When electrons in YPO4·2H2O (C2/c) is calculated with r2SCAN+SOC, the S at carrier concentration 1e+18 cm⁻³ and T = 300 K is -421 μV/K, the S at carrier concentration 1e+19 cm⁻³ and T = 300 K is -229 μV/K, the S at carrier concentration 1e+20 cm⁻³ and T = 300 K is -75 μV/K and the S at carrier concentration 1e+21 cm⁻³ and T = 300 K is -31 μV/K.

When Cu2AgAsO4 (I-42m, #121) is calculated with PBEsol+U, the electronic DOS in a window of about ±0.2 eV centered on the Fermi energy is 0.334 states/eV per atom.

We ran HSE06 on USc3Tl4Se8 (R-3m, #166) and found that its calculated Eg is 0.76 eV.

When NbS2Cl2 (C2/m, #12) is calculated with r2SCAN+rVV10 and r2SCAN, the electron polaron coupling constant α is 1.09, the electron polaron stabilization energy is 37 meV, the polaron mass for electrons is 2.7 m_0, the Fröhlich polaron coupling constant for holes is 1.31, the hole polaron stabilization energy is 45 meV and the effective mass of the hole polaron is 3.2 m_0.

We ran r2SCAN on K3RbP2O7 (C222_1, #20) and found that its effective hole mass parallel to b is 11 m_0, its a-axis hole mass mh,a is 16 m_0 and its hole effective mass along c is 39 m_0.

We ran r2SCAN+rVV10 on Bi2GaS4Cl (C2/m) and found that its average volume per atom is 22.6 A^3/atom.

When Te-Ge-Se-Sb glass (28 at.% Ge, 24 at.% Se and 14 at.% Sb, balance Te) is calculated with r2SCAN+rVV10 (remark: a learned potential made the glass; this method failed its lab check; its conductivities tend to be low), the κAF at 300 K is 0.152 W/mK and the thermal diffusivity at 300 K is 0.120 mm²/s.

When LaBi3Ge5HBO17 (P1) is calculated with r2SCANh, the calculated smallest direct band-gap energy Eg,dir is 4.42 eV and the density is 5.91 g/cc.

We ran LDA on full-Heusler Co2MnSi and found that its min. optical phonon freq. at Γ (imag. as negative) is 270.3 cm⁻¹.

When UPbRb2O6 (Fm-3m, #225) is calculated with HSE06, the calculated Eg is 2.91 eV.

When Ca(NH2SO3)2·4H2O (C2/c, #15) is calculated with r2SCAN+rVV10 shifted to the HSE06 gap, the n∞ is 1.55, the ion-clamped dielectric constant is 2.41, the refractive index at 589 nm is 1.56, the optical anisotropy Δn in the long-wavelength limit is 0.029, the birefringence at 589 nm is 0.029 and the Abbe no. is 82.

We ran r2SCAN+rVV10 on the (114) surface of In5SbTe4 (I4/mmm) and found that its specific surface energy is 0.52 J m-2.

We ran HSE06 on C5H9N5S (P21/c) and found that its calculated Eg is 4.46 eV.

We ran r2SCAN on LiTl2InF6 (Fm-3m) and found that its conduction-band effective mass is 0.59 m_0.

We ran r2SCAN+rVV10 shifted to the HSE06 gap on AuCsBr6 (P-1, #2) and found that its principal refractive index at 589 nm (49° from a) is 2.33, its refractive index at 589 nm for light polarized at 15° to b is 2.46 and its refractive index n for 589 nm light polarised at 37° to the c axis is 2.99.

We ran r2SCAN+rVV10 with HSE06 band edges on a Tb substitutional on Rb in Ti2RbBr9 (P2/c, #13) (remark: further charges may be stable) and found that its photoluminescence linewidth at 300 K for recombination of a conduction-band electron with the defect in charge state +2 is 0.31 eV.

When LaRbSiTe4 (P2_1/m, #11) is calculated with r2SCAN+rVV10, the ΔHf is -1.06 eV atom⁻¹.

We ran PBEsol on Hg4Ti2Hf2MgB4 (P-3m1, #164) and found that its ΔHf is -0.59 eV atom⁻¹.

We ran r2SCAN on Ca5SiO12As2 (P2_12_12_1, #19) and found that its main component Vzz of the EFG tensor at Si is 1.10 ×10²¹ V/m² and its quadrupole asymmetry parameter for silicon is 0.97.

When a Rh2Ge/ZnO(0001) stack is calculated with r2SCAN with HSE06 band edges (remark: this method failed its lab check), the ΦBn is 0.41 eV and the ΦBp is 2.09 eV.

We ran r2SCAN+rVV10 on cobalt monocarbide (CoC) (Cmcm, #63) and found that its largest site-resolved magnetic moment is 1.79 μB, its μ0M is 0.00 T, its magnitude of the spin polarization at the Fermi level is 0.00 % and its energy by which FM order is favored over the best competing order is -50 meV per magnetic atom.

When Ag2Ir2Ca3SrN2 (Pmma, #51) is calculated with OFR2, the calculated Eg is 0.00 eV.

When Cu2Pd5Ni (Pbam, #55) is calculated with r2SCAN, the μ0M is 0.21 T and the spin polarization at EF is -23 %.

When FeLi2F6 (P4_2/mnm, #136) is calculated with HSE06, the size of the largest magnetic moment inside any iron atomic sphere is 3.31 μB and the size of the largest magnetic moment inside any fluorine atomic sphere is 0.13 μB.